Calculated properties

Q: What does r²SCAN give for SrHfSi2O7 [C2, #5]?
A: The shortest Si–O bond length is 1.61 Å, the shortest Hf–O bond length is 2.05 Å and the shortest Sr–O bond length is 2.39 Å.

Q: What does r2SCAN with HSE06 band edges give for Sm substituting for Ga (Sm(Ga)) in Ga3O3(PO4) [R3m, #160] (in the growth limit that most favours this defect) (remark: further charges may be stable)?
A: The E_form at the VBM (q = +2) is 0.33 eV, the E_form at the VBM (q = +1) is 1.32 eV and the E_form at the VBM (q = 0) is 2.80 eV.

Task: estimate the r²SCAN result for RbGdO2 [R-3m, #166].
Answer: magnetization M 0.00 μ_B/atom

Q: What does HSE06 give for RbIn3Br4 [Cmmm]?
A: The theoretical minimum direct band gap is 2.05 eV and the theoretical band gap including spin-orbit coupling is 2.02 eV.

Task: estimate the r2SCAN+rVV10 result for ZrSiSe4 [Cmcm, #63].
Answer: density 4.82 g/cm³, decomposition energy (negative if stable) 177 meV atom⁻¹, atomization energy per atom 4.46 eV/atom and electronic DOS g(EF) 0.17 per eV per atom

Q: What does HSE06 give for a vacancy–vacancy defect pair (V(S)–V(S)) in 2H-WS2 [P6_3/mmc, #194]?
A: The pairing energy (V(S)^0 + V(S)^0 → (V(S)–V(S))^0, energy released on pairing) is 0.19 eV and the pairing energy (V(S)^- + V(S)^0 → (V(S)–V(S))^-, energy released on pairing) is 0.29 eV.

Task: estimate the r2SCAN+rVV10 with HSE06 band edges result for Sb substituting for Te (Sb(Te)) in MoTe2 [P-6m2, #187] (2h site at (1/3, 2/3, 0.08), under growth conditions most favorable to the defect) (remark: further charges may be stable).
Answer: E_form (EF at midgap) 0.65 eV

Q: What does r²SCAN give for Zr5Sb3Se [P6_3/mcm, #193]?
A: The unscreened Drude plasma energy is 3.06 eV, the smallest eigenvalue of the unscreened plasma frequency tensor is 2.69 eV, the lowest volume plasmon energy Ep is 18.14 eV, the plasmonic FOM (−Re ε/Im ε) at 633 nm is 0.30, the solar absorptance αs (opaque) is 44 % and the visible transmittance T_vis at a film thickness of 10 nm is 33 %.

Task: estimate the r2SCAN with HSE06's shift result for amorphous Bi56Si39Zr5 oxide (remark: a learned potential made the glass).
Answer: theoretical band gap energy by the Tauc method 3.785 eV

Q: What does PBEsol give for K2CuCoH6 [P-3m1]?
A: The atomic volume is 12.4 Å³ per atom.

Task: estimate the r²SCAN result for Cu4ZrTe4 [I-42m, #121].
Answer: lowest q = 0 optical phonon frequency ν_opt (minus sign if imaginary) 62.96 cm-1

Task: estimate the r2SCAN + SOC result for Cu2HgGeSe3S [Cm, #8] (remark: The undoped crystal's own electrons and holes change the coefficient by 10 μV/K or more up to 10¹⁹ per cm³ at 300 K, up to 10²⁰ at 600 K and up to 10²⁰ at 900 K, and the second set's often at heavier doping and lower temperature too. Those values, of which some even have their sign reversed, hang on the gap, and on giving electrons and holes the same relaxation time. r2SCAN usually makes a gap too narrow. HSE06 gives these bands a gap of 0.58 eV).
Answer: σ3/τ (undoped, 300 K) 0.34 ×10¹⁸ per Ω m s, σ3/τ (undoped, 600 K) 1.3 ×10¹⁸ per Ω m s and σ3/τ (undoped, 900 K) 3.0 ×10¹⁸ per Ω m s

Task: estimate the r2SCAN+rVV10 result for Cd3PI2Br [Pm, #6].
Answer: E_hull 32 meV atom⁻¹, atomization energy per atom 2.26 eV/atom, density 4.89 g/cm³ and energy of formation including the spin-orbit interaction -0.548 eV/atom

Q: What does r²SCAN give for SrVH2O [I4/mcm, #140]?
A: The bulk elastic modulus is 98 GPa.

Q: What does r²SCAN give for baddeleyite-type NbON [P21/c]?
A: The G is 124 GPa and the tensile modulus is 321 GPa.

Q: What does r²SCAN give for Ir2NbSi [Cmcm, #63]?
A: The interband ε2 at 3 eV is 24 and the interband ε2 at 5 eV is 10.